Simulation summary

| formula | space group | case | method | remark | DFT (RPBE) adsorption energy for N* [eV] |
|---|---|---|---|---|---|
| Ca2VN3 | C2/c, No. 15 | (010) surface plane | RPBE | - | 1.21 |
| SmNiZn2 | Cmcm, No. 63 | (010) surface plane | RPBE | - | -0.62 |
| Ta3W4 | I4/mmm | - | RPBE | −1.99 eV on another face | -2.61 |
| Ti5Ga4 | P6_3/mcm, No. 193 | (10-10) surface plane, slab: large | RPBE | - | -2.77 |